Simulation summary

- Ag2MnI6 [Fm-3m]: HSEsol (remark: another spin order may be lower) total spin moment 3.03 μB per formula unit
- Nb4MoC4 [I4/m]: r2SCAN meta-GGA net moment 0.00 μB/formula unit
- CuGaSeS [Pmm2]: r2SCAN meta-GGA magnetic moment 0.00 μB/formula unit
- Cr2N [P-31m]: HSE06+D3 (remark: in its own antiferromagnetic order) total spin moment 0.00 μB/formula unit
- CrGe [P2_13]: HSE06 hybrid DFT (remark: other calculations of this phase find no net moment) net moment 3.47 μB per formula unit
- Ca2PN3 [Cmce]: HSE06 hybrid DFT net magnetic moment per formula unit 0.00 μB
- Mn5FeCo6 [Cmmm]: HISS net moment per formula unit 30.58 μB
- A15 V3Ge: rev-vdW-DF2 total spin moment per formula unit 0.00 μB